First-principles data

F₆PaTl in R3̄m; HSE06 hybrid DFT; calculated Eg 4.72 eV
AgLa₄Ni₃ in Pmm2; r2SCAN meta-GGA; optical dielectric constant (real part, 633 nm) -0.87; imaginary part of the dielectric function at 633 nm 20
Cd₂In₂Li₂PtRh in P4̄m2; r2SCAN meta-GGA; N(EF) including spin-orbit coupling 0.33 per eV per atom
Na2CdSi2S6 in Cc; HSE06 hybrid DFT; calculated minimum direct band gap 4.10 eV; bandgap calculated with spin–orbit coupling (SOC) 4.10 eV
CdHgPb₂Sn₄Te₈ in Fmmm; DFT-LDA (remark: doubtful: it includes the strain energy of another functional's geometry); E_form -0.27 eV per atom
GdIO₄Sb₂ in P4/mmm; r2SCAN shifted to the HSE06 gap; calculated absorption onset relative to the band gap 0.63 eV; direct absorption onset at α = 10 μm⁻¹ 2.65 eV; direct absorption coefficient at 589 nm 2.2 per μm; limiting efficiency of a 0.5-micrometre-thick solar cell based on the direct absorption spectrum 13.6 %
F-43m TbNiSb(100) on Pm-3m BaSnO3(100); r2SCAN+rVV10 with HSE06 band edges (remark: 4f levels left out); barrier height for holes going from TbNiSb to BaSnO₃ 3.39 eV; barrier height for electrons going from BaSnO₃ to TbNiSb 1.25 eV
BiMn₂Rh₃ in P3̄m1; PET-OMat-S (machine-learned potential); bulk modulus K 148 GPa
InMg₂PtSr in I4mm; r2SCAN meta-GGA; imaginary part of the interband dielectric function at 0.5 eV 73; imaginary part of the interband dielectric function at 0.75 eV 38; imaginary part of the interband dielectric function at 1 eV 27; imaginary part of the interband dielectric function at 1.25 eV 19; imaginary part of the interband dielectric function at 1.5 eV 16; imaginary part of the interband dielectric function at 2 eV 9.0
Ag₃₂N₁₆O₁₆OsS₇ in P1; r2SCANh (remark: the magnetic order is undecided); site magnetic moment (max.) 0.61 μ_B; saturation magnetization 0.02 T
AlBiMo₂Nb₄ in Pmmm; r2SCAN meta-GGA; bulk modulus K 180 GPa
B₄NiO₇ in Cmcm; r2SCAN+U; volume per atom 7.5 Å3/atom
zinc-blende cadmium(II) oxide; r2SCAN with spin–orbit coupling (remark: The undoped crystal's own electrons and holes change the coefficient by 10 μV/K or more up to 10¹⁹ per cm³ at 300 K, up to 10²⁰ at 600 K and up to 10²⁰ at 900 K, and the second set's often at heavier doping and lower temperature too. Those values, of which some even have their sign reversed, hang on the gap, and on giving electrons and holes the same relaxation time. r2SCAN usually makes a gap too narrow. HSE06 gives these bands a gap of 0.97 eV); undoped electrical conductivity over relaxation time at 300 K 0.45 ×10¹⁸ per Ω m s; undoped electrical conductivity over relaxation time at 600 K 1.6 ×10¹⁸ per Ω m s; undoped electrical conductivity over relaxation time at 900 K 3.4 ×10¹⁸ per Ω m s
BMoNi in P2₁/m; r2SCAN meta-GGA; reflectivity at 450 nm 55 %; reflectivity at 550 nm 58 %; reflectivity at 633 nm 58 %; reflectivity at 650 nm 58 %
AlIn₃N₄ in Cm; r2SCANh; calculated Eg 1.37 eV
AsBr₂ClSr₃ in P4/mmm, biaxial ε∥ = +0.5%, (001) plane; GGA-PBEsol; calculated Eg^dir 1.407 eV